In6N2P3Sb in Pm, neutral N vacancy (site 1 of 2), 24-atom cell; DFT-PBEsol; density of electronic states g(E) within roughly 0.4 eV on either side of the Fermi level 0.174 states/eV per atom
hexagonal Zr2N2Te in #194, Bi-for-Te substitution, 1-in-6 replacement; HSEsol; density of electronic states g(E) within roughly 0.4 eV on either side of the Fermi level 0.111 states/eV per atom
CaRh2Ge2 in P4/nmm; SG4; density of electronic states g(E) within roughly 0.4 eV on either side of the Fermi level 0.476 states/eV per atom
tetragonal intermetallic USn3 in #123, +4.5% biaxial strain parallel to (110), zero out-of-plane strain; DFT-PBEsol; density of electronic states g(E) within roughly 0.4 eV on either side of the Fermi level 1.768 states/eV per atom; maximum local spin moment 2.125 μ_B; strain energy 51.37 meV per atom; average in-plane stress (tensile positive) 6.758 GPa
tetragonal intermetallic BaPtZn3 in #107, Ag-for-Zn substitution (5-fold site), 1-in-15 replacement; DFT-r2SCAN; density of electronic states g(E) within roughly 0.4 eV on either side of the Fermi level 0.476 states/eV per atom
tetragonal lanthanum rhodium gallium germanide LaRh2GaGe in #107; mBEEF; density of electronic states g(E) within roughly 0.4 eV on either side of the Fermi level 0.462 states/eV per atom
T′-La438, under an applied pressure of 2 GPa; DFT-PBEsol; density of electronic states g(E) within roughly 0.4 eV on either side of the Fermi level 0.323 states/eV per atom
rhombohedral intermetallic Ba6IrPt2 in #148, Ag-for-Ir substitution, 1-in-4 replacement; DFT (LDA); density of electronic states g(E) within roughly 0.4 eV on either side of the Fermi level 0.618 states/eV per atom
rhombohedral intermetallic MgLaPt4Al2 in #166, neutral Pt interstitial, periodic cell with 32 atoms; DFT-PBEsol; density of electronic states g(E) within roughly 0.4 eV on either side of the Fermi level 0.387 states/eV per atom
monoclinic intermetallic Ir4Mn in #12; rMS-RPBEl; density of electronic states g(E) within roughly 0.4 eV on either side of the Fermi level 0.835 states/eV per atom; maximum local spin moment 3.060 μ_B
WGa12 in Im-3; DFT-PBEsol; density of electronic states g(E) within roughly 0.4 eV on either side of the Fermi level 0.317 states/eV per atom
cubic intermetallic PdZn7 in #225, neutral O at an interstitial site, periodic cell with 32 atoms; DFT-HSE06; density of electronic states g(E) within roughly 0.4 eV on either side of the Fermi level 0.197 states/eV per atom
orthorhombic barium copper oxide Ba2CuO3 in #71, La-for-Ba substitution, 1-in-10 replacement; vdW-DF2 (remark: doubtful: the average over energy may be far from the value at the Fermi level itself, and can even change the other way); density of electronic states g(E) within roughly 0.4 eV on either side of the Fermi level 0.164 states/eV per atom
orthorhombic intermetallic HfPdSn in #63; DFT-PBEsol; density of electronic states g(E) within roughly 0.4 eV on either side of the Fermi level 0.607 states/eV per atom; Voigt–Reuss–Hill shear modulus 55.75 GPa; polycrystalline Young's modulus (Hill) 148.4 GPa; highest Gamma-point phonon wavenumber of the calculated cell 213.6 cm^-1; Voigt-Reuss-Hill Poisson ratio ν_VRH 0.331; longitudinal sound speed in the polycrystalline material 4.274 km/s
tetragonal magnesium lanthanum platinum germanide MgLaPtGe2 in #119, Co-for-Pt substitution, 1-in-5 replacement; DFT-r2SCAN; density of electronic states g(E) within roughly 0.4 eV on either side of the Fermi level 0.324 states/eV per atom
rhombohedral lanthanum copper aluminum silicide La2CuAl6Si4 in #166, Sr-for-La substitution, 1-in-8 replacement; SG4; density of electronic states g(E) within roughly 0.4 eV on either side of the Fermi level 0.288 states/eV per atom
tetragonal lanthanum palladium silver silicide La2Pd4AgSi3 in #115, Al-for-Si substitution (4-fold site), 1-in-12 replacement; BEEF-vdW; density of electronic states g(E) within roughly 0.4 eV on either side of the Fermi level 0.613 states/eV per atom
A15 IrV3; optB88-vdW; density of electronic states g(E) within roughly 0.4 eV on either side of the Fermi level 0.851 states/eV per atom
hexagonal ordered TaAs0.4P0.6 in #187; DFT (LDA); density of electronic states g(E) within roughly 0.4 eV on either side of the Fermi level 0.165 states/eV per atom
tetragonal SnSTe in #109, neutral Te on the Sn site, periodic cell with 24 atoms; AM05; density of electronic states g(E) within roughly 0.4 eV on either side of the Fermi level 0.334 states/eV per atom
Zn2PSb3 in Cmc21; vdW-DF3-opt2; density of electronic states g(E) within roughly 0.4 eV on either side of the Fermi level 0.240 states/eV per atom
Ir10CoNi in I4/mmm; DFT-HSE06; density of electronic states g(E) within roughly 0.4 eV on either side of the Fermi level 0.664 states/eV per atom; spin polarization ratio near the Fermi energy 2.12 %; maximum local spin moment 2.386 μ_B
Zr4SnPN2 in P-6m2; DFT-PBEsol; density of electronic states g(E) within roughly 0.4 eV on either side of the Fermi level 0.381 states/eV per atom
SrAgAuAl3 in P63/mmc; DFT-r2SCAN; density of electronic states g(E) within roughly 0.4 eV on either side of the Fermi level 0.285 states/eV per atom; highest Gamma-point phonon wavenumber of the calculated cell 363.6 cm^-1; mixing energy relative to SrAg2Al3 and SrAu2Al3 in the P6/mmm structure -0.134 meV per atom
rhombohedral intermetallic Pt3Ag5 in #166, Cu-for-Ag substitution (site 1 of 3), 1-in-20 replacement; r2SCAN+D3(BJ); density of electronic states g(E) within roughly 0.4 eV on either side of the Fermi level 0.377 states/eV per atom
tetragonal ordered Mg3Ga0.5Al0.5 in #123, neutral Ga on the Al site, periodic cell with 64 atoms; DFT-HSE06 (remark: doubtful); density of electronic states g(E) within roughly 0.4 eV on either side of the Fermi level 0.311 states/eV per atom
rhombohedral intermetallic MnIr2Zn in #166; DFT-PBEsol; density of electronic states g(E) within roughly 0.4 eV on either side of the Fermi level 0.619 states/eV per atom; maximum local spin moment 3.048 μ_B
monoclinic Y6AsBi3Sb2 in #5, uniaxial strain ε = +3% along [100]; vdW-DF-C09; density of electronic states g(E) within roughly 0.4 eV on either side of the Fermi level 0.177 states/eV per atom
tetragonal barium zinc germanide BaZnGe3 in #107, Au-for-Zn substitution, 1-in-5 replacement; WC; density of electronic states g(E) within roughly 0.4 eV on either side of the Fermi level 0.319 states/eV per atom
trigonal calcium copper antimonide CaCu6Sb4 in #143, neutral Ca on the Sb site (9-fold site), periodic cell with 33 atoms; EV93; density of electronic states g(E) within roughly 0.4 eV on either side of the Fermi level 0.365 states/eV per atom
TaMoS2Se2 in P2/m; r2SCAN+SOC; density of electronic states g(E) within roughly 0.4 eV on either side of the Fermi level 0.457 states/eV per atom
monoclinic barium iron nickel phosphide BaFeNiP2 in #5; DFT-HSE06; density of electronic states g(E) within roughly 0.4 eV on either side of the Fermi level 0.320 states/eV per atom; spin polarization ratio near the Fermi energy -0.94 %; maximum local spin moment 3.002 μ_B